crystal & space group & system & theory & result \\
\hline
TlTaWO$_{6}$ & Ima2 & for T = 300 K & DFT (r2SCAN) & upper cut-off frequency enclosing 50% of the integrated spectral thermal conductivity κ(ω) for 100 nm grains 103 cm-1; upper cut-off frequency enclosing 90% of the integrated spectral thermal conductivity κ(ω) for 100 nm grains 384 cm-1 \\
ScAgSn & P6$_{3}$mc & - & DFT (r2SCAN) & density of states at the Fermi level with spin-orbit coupling 0.17 per eV per atom \\
ScAsO$_{3}$ & R3m & for T = 300 K & DFT (r2SCAN) & median MFP of heat-carrying phonons 91 nm; median v$_{g}$ of heat-carrying phonons 2.9 km/s; median lifetime of the phonons responsible for heat conduction 31 ps \\
Sn$_{5}$Sb$_{6}$ & R$\bar{3}$m & - & DFT (r2SCAN) & spin polarization of the current (negative for minority spin) 0.00 %; min. plasma freq. over all directions 4.52 eV; maximum plasma frequency over all directions 5.84 eV; ρ$_{0λ}$ 17.2 10⁻¹⁶ Ω m²; (ρλ)_min (best transport axis) 15.1 10⁻¹⁶ Ω m²; resistivity × electron MFP, worst axis 23.6 10⁻¹⁶ Ω m² \\